First-principles data

r2SCAN run on calcium copper selenite (C2/c, monoclinic), 600 K finished: cubic force at classical thermal amplitudes (% of harmonic) = 23, four-phonon share of heat-carrying phonon scattering in per cent = 16, percent of lattice heat conduction due to interband phonon tunneling = 26
r2SCAN run on Ti2Pt2GaSb (I-42d), at 300 K finished: cubic force at classical thermal amplitudes (% of harmonic) = 15, four-phonon share of heat-carrying phonon scattering in per cent = 3, percent of lattice heat conduction due to interband phonon tunneling = 2